{"compound": "Zn4RhCu", "space_group": "I4/mmm", "method": "r²SCAN", "unit cell volume (Z = 2) [Å³]": 193.5, "volume per atom [Å³]": 16.12}
{"compound": "NiAg3In2", "space_group": "P2/m", "method": "SOGGA11", "unit-cell volume [Å³]": 113.5, "number of atoms in the cell": 6}
{"compound": "Sb", "space_group": "Pm-3m", "method": "LDA", "unit-cell volume (1 atom) [Å³]": 27.89}
{"compound": "Ca2NiAl4Ge2", "space_group": "I4/mmm", "method": "r²SCAN", "cell volume V (Z = 2) [Å³]": 339.8}